DFT results

Within PBE+D3(BJ), Ga₂TeSe (No. 160) is found to have a unit cell volume (hexagonal axes) of 327.2 Å³, a number of formula units Z of 3 and a volume per atom of 27.26 Å³.
Within PBEsol, Rh₃Pb₂S₂ (No. 166) is found to have a unit cell volume (hexagonal axes, 21 atoms) of 389.7 Å³.
Within HSE06, Ba₂Y₂AsP (No. 74) is found to have a unit cell volume of 878.6 Å³ and a number of formula units Z of 4.
Lu₃Co₃Ga₈ (No. 71) was studied in PBE, where its unit cell volume (28 atoms) equals 470.4 Å³.
Within PBEsol, In₂B₂As₃Sb (No. 42) is found to have a unit cell volume of 682.1 Å³, a number of formula units Z of 4 and a volume per atom of 21.32 Å³.
Within HSE06, Y₂BiSbO₆ (No. 146) (remark: doubtful) is found to have a unit cell volume (hexagonal axes) of 534.5 Å³ and a number of formula units Z of 3.
Within LDA, RuIr (R-3m) is found to have a unit cell volume (hexagonal axes, Z = 3) of 80.87 Å³.
HfZrTi4N6 (P3m1) was studied in PBEsol, where its unit cell volume (Z = 1) equals 120.9 Å³.
Within r2SCAN, Ti₂MnCo₃ (No. 194) is found to have a unit cell volume of 153.2 Å³ and a number of atoms in the cell of 12.
Within PBEsol, tetragonal SrHfO₃ is found to have a unit cell volume of 270.1 Å³ and a number of atoms in the cell of 20.
Ti₂ZnO (No. 63) was studied in r2SCAN, where its unit cell volume (16 atoms) equals 200.2 Å³.
Within r2SCAN+U, CoMn(BO₃)₂ (No. 148) is found to have a unit cell volume (hexagonal axes, Z = 3) of 261.3 Å³.
Gd₂Ni₂Pb (No. 127) was studied in r2SCAN, where its unit cell volume (10 atoms) equals 206.9 Å³.
Within vdW-DF2, InTe-II is found to have a unit cell volume (8 atoms) of 284.8 Å³ and a volume per atom of 35.60 Å³.
ZrTa₂NiSi₄ (No. 6) was studied in SevenNet-0 (machine-learned potential), where its unit cell volume equals 126.5 Å³ and its number of formula units Z equals 1.
Within r2SCAN+rVV10, ZrSe2 (Fd-3m) is found to have a unit cell volume (48 atoms) of 1248 Å³.